## AgLiO (silver lithium oxide) [P4/mmm, No. 123]
SevenNet-0 (machine-learned potential) results
unit-cell volume: 36.93 Å³
number of atoms in the cell: 3

## KRhSe2 (potassium rhodium selenide) [R-3m, No. 166]
r2SCAN results
unit cell volume (hexagonal axes): 274.5 Å³
number of atoms in the cell: 12